Computed values

According to r²SCAN, SrLaOs2N4 (P4/mmm) has a conventional cell volume of 116.1 Å³, a number of formula units Z of 1 and a volume per atom of 14.51 Å³.

At the r²SCAN level, MgAgCaSi2 (I-4m2, No. 119) shows a conventional cell volume (10 atoms) of 198.2 Å³.

According to r²SCAN+U, Mn4O7 (P-1, No. 2) has a conventional cell volume (22 atoms) of 220.2 Å³.

According to r²SCAN+rVV10, titanium(IV) pyrophosphate (TiP2O7) (Pc, No. 7) has a conventional cell volume (Z = 4) of 539.6 Å³ and a volume per atom of 13.49 Å³.